First-principles data

| formula | symmetry | method | result |
|---|---|---|---|
| CuAsP | P21/c | PBEsol | unit-cell volume 209.0 Å³; number of atoms in the cell 12 |
| zinc-blende CdS | No. 216 | PET-MAD-S 1.6 (machine-learned potential) | unit-cell volume 202.9 Å³; number of formula units Z 4 |